Calculated properties

## BaAl2S4 in I422
SG4 results
unit cell volume (Z = 2): 344.0 Å³

## CaV3O6 in P2_1/c, #14
r2SCAN+U results
unit cell volume (Z = 8): 861.6 Å³
volume per atom: 10.77 Å³

## LaTi2SbO6 in Cm, #8
MACE-MPA-0 (machine-learned potential) results
unit cell volume: 262.8 Å³
number of formula units Z: 2

## Au4InSb in Cm, #8
r2SCAN results
volume of the unit cell: 265.4 Å³
number of atoms in the cell: 12

## β-tin Si
GFN1-xTB (tight binding) results
cell volume (4 atoms): 67.26 Å³

## Li2AgNpS4 in P2/m, #10
r2SCAN results
volume of the unit cell (Z = 1): 153.3 Å³

## trigonal Te in P3121
PBE+D3(BJ) results
volume of the conventional unit cell (3 atoms): 96.12 Å³

## MgCd5Se2Te4 in P3m1, #156
r2SCAN results
volume of the unit cell (12 atoms): 393.9 Å³
volume per atom: 32.83 Å³

## Ag3VO4 in P2_12_12_1, #19
r2SCAN results
unit cell volume (Z = 4): 469.1 Å³

## C12H10N2Te2 in P1
r2SCAN+D3(BJ) results
remark: doubtful: the cell isn't fully relaxed
unit-cell volume: 304.1 Å³
number of atoms in the cell: 26
volume per atom: 11.70 Å³

## NiAu2Zn3 in P4/mmm, #123
PBEsol results
cell volume (6 atoms): 84.29 Å³

## TiZrMo2Si2 in I4mm, #107
r2SCAN+SOC results
cell volume: 196.3 Å³
number of formula units Z: 2

## hexagonal Pd2Si
PBEsol results
volume of the conventional unit cell (Z = 3): 125.4 Å³
volume per atom: 13.93 Å³

## Co6ZnP4 in P-6m2
r2SCAN results
conventional cell volume (Z = 1): 121.7 Å³

## Rb2MgClBr3 in Immm, #71
HSE06 results
cell volume (14 atoms): 463.7 Å³

## LiAgCrO4 in I-4, #82
vdW-DF2 results
volume of the unit cell (14 atoms): 219.1 Å³
volume per atom: 15.65 Å³

## GdYBiSc3O6(O2)3 in P1, #1
r2SCAN results
unit-cell volume (18 atoms): 218.5 Å³

## MoCl3 in P6_3/mcm, #193
r2SCAN+U+rVV10 results
volume of the conventional unit cell: 203.9 Å³
number of atoms in the cell: 8

## Hf3ZrNi4 in Imm2, #44
r2SCAN results
unit cell volume: 257.8 Å³
number of formula units Z: 2

## KLaO2 in P63/mmc
r2SCAN results
cell volume V: 143.5 Å³
number of atoms in the cell: 8

## Ca2Li2SeTeF2 in P4mm
LDA results
unit cell volume (Z = 1): 137.9 Å³

## Ni11V8O32 in P-1, #2
r2SCAN+U results
volume of the unit cell (51 atoms): 550.3 Å³

## AgCdInSe3 in Cm, #8
PBEsol results
conventional cell volume (12 atoms): 331.4 Å³
volume per atom: 27.62 Å³

## Ca3SnGe2(BO3)6 in P-1, #2
r2SCAN results
unit cell volume: 310.5 Å³
number of atoms in the cell: 30

## SiGe in Cm
RPBE results
volume of the conventional unit cell (12 atoms): 275.4 Å³

## VSe in P63/mmc
PBEsol results
remark: not the ground state
unit cell volume: 66.57 Å³
number of atoms in the cell: 4

## Cd3MgZn2O6 in P31m, #157
PET-OMat-S (machine-learned potential) results
unit cell volume (Z = 1): 175.2 Å³
volume per atom: 14.60 Å³

## LaAu3Zn4 in P4/mmm
r2SCAN results
volume of the unit cell (8 atoms): 158.6 Å³

## PdSb2S6 in C2/m, #12
LDA results
unit cell volume: 369.0 Å³
number of formula units Z: 2
volume per atom: 20.50 Å³

## FeV2O6 in C2/m
PBEsol results
unit cell volume: 226.9 Å³
number of formula units Z: 2

## Nb6ReAu in Pm-3, #200
r2SCAN results
cell volume V: 139.9 Å³
number of atoms in the cell: 8

## Hf5In2N3 in R-3m, #166
HSE06 results
unit cell volume (hexagonal axes): 470.6 Å³
number of atoms in the cell: 30
volume per atom: 15.69 Å³